Crystal & Symmetry & Method & Remark & Magnetic moment per formula unit [μB] \\
\hline
CoRhAg14 & Cmmm & DFT-r2SCAN & another spin order may be lower & 2.01 \\
GaRuMnNb & F$\bar{4}$3m, No. 216 & DFT (LDA) & other calculations of this phase find no net moment & 0.80 \\